Computed values

SrMgCl4 (I4_1/a) | Boltzmann equation in r2SCAN | coherence fraction κC/(κP + κC) at room temperature from r2SCAN BTE calculations: 22.00 % | κL anisotropy (max/min) at room temperature from the r²SCAN phonon BTE: 1.11 | lattice thermal conductivity along the least conductive direction at room temperature (BTE, r2SCAN): 1.13 W/m·K | ⟨Γ/ω⟩ (phonon BTE, r2SCAN, 300 K): 4.20 % | average lattice thermal conductivity at room temperature (r2SCAN): 1.2 W/m·K